Computed values

Ag<sub>3</sub>Cl<sub>2</sub>F<sub>3</sub> (Cm) by r²SCAN => average QTAIM charge of Ag 0.97 e, average QTAIM charge of Cl -0.43 e, average QTAIM charge of F -0.68 e
TlPd<sub>2</sub>F<sub>8</sub> (C2/c) by r²SCAN => average QTAIM charge of Tl 1.94 e, average QTAIM charge of Pd 1.40 e, average QTAIM charge of F -0.59 e
C<sub>11</sub>H<sub>14</sub>O<sub>3</sub>S<sub>2</sub> (P2<sub>1</sub>) by r2SCAN+rVV10 => average QTAIM charge of C 0.02 e, average QTAIM charge of H 0.07 e, average QTAIM charge of O -1.32 e, average QTAIM charge of S 1.38 e
YAgSiS4 (P21/m) by r²SCAN => average QTAIM charge of Ag 0.55 e, average QTAIM charge of Y 2.05 e, average QTAIM charge of Si 2.71 e, average QTAIM charge of S -1.33 e
Y<sub>3</sub>Pd<sub>4</sub> (R-3) by r²SCAN => average QTAIM charge of Y 1.71 e, average QTAIM charge of Pd -1.28 e
Na<sub>2</sub>FeTcF<sub>8</sub> (Cmmm) by r2SCAN+U => average QTAIM charge of Na 0.91 e, average QTAIM charge of Fe 1.58 e, average QTAIM charge of Tc 2.42 e, average QTAIM charge of F -0.73 e
NaBiP<sub>2</sub>S<sub>6</sub> (P1) by r²SCAN => average QTAIM charge of Na 0.88 e, average QTAIM charge of Bi 1.45 e, average QTAIM charge of P 1.32 e, average QTAIM charge of S -0.83 e
Mg3NiRh2Zn3 (P-62m) by r²SCAN => average QTAIM charge of Mg 1.58 e, average QTAIM charge of Ni -0.71 e, average QTAIM charge of Rh -1.73 e, average QTAIM charge of Zn -0.19 e
Ba2Au4Ga3Ge (P-4m2) by r²SCAN => average QTAIM charge of Ba 1.32 e, average QTAIM charge of Au -0.93 e, average QTAIM charge of Ga 0.35 e, average QTAIM charge of Ge 0.03 e
NaSrFeH<sub>6</sub> (F-43m) by r²SCAN => average QTAIM charge of Na 0.86 e, average QTAIM charge of Sr 1.53 e, average QTAIM charge of Fe 0.62 e, average QTAIM charge of H -0.50 e
MnTaSe<sub>4</sub> (P2/m) by r2SCAN+rVV10 => average QTAIM charge of Mn 1.16 e, average QTAIM charge of Ta 1.89 e, average QTAIM charge of Se -0.76 e
Ta4V2Si5 (Ibam) by r²SCAN => average QTAIM charge of Ta 0.89 e, average QTAIM charge of V 0.80 e, average QTAIM charge of Si -1.03 e
Y5Zr4Co4 (I4/m) by r²SCAN => average QTAIM charge of Y 1.30 e, average QTAIM charge of Zr 0.36 e, average QTAIM charge of Co -1.99 e
Ag<sub>2</sub>(O<sub>2</sub>)F<sub>3</sub> (P-1) by r²SCAN => average QTAIM charge of Ag 1.07 e, average QTAIM charge of O -0.05 e, average QTAIM charge of F -0.69 e
HfReSi (P-62m) by r²SCAN => average QTAIM charge of Hf 1.65 e, average QTAIM charge of Re -0.98 e, average QTAIM charge of Si -0.67 e
Tl<sub>2</sub>NpSnS<sub>4</sub> (P2/m) by r2SCAN+rVV10 => average QTAIM charge of Tl 0.60 e, average QTAIM charge of Np 1.99 e, average QTAIM charge of Sn 1.11 e, average QTAIM charge of S -1.07 e